{"compound": "orthorhombic In4 La3 Rh4", "space_group": "Immm, no. 71", "method": "r2SCAN meta-GGA", "reflectance at a wavelength of 450 nm [%]": 55, "reflectance at a wavelength of 550 nm [%]": 56, "reflectance at a wavelength of 633 nm [%]": 56, "reflectance at a wavelength of 650 nm [%]": 57}
{"compound": "ScTa4Mn5", "space_group": "P4/mmm", "method": "r2SCAN meta-GGA", "reflectance at a wavelength of 450 nm [%]": 54, "reflectance at a wavelength of 550 nm [%]": 53, "reflectance at a wavelength of 633 nm [%]": 56, "reflectance at a wavelength of 650 nm [%]": 56}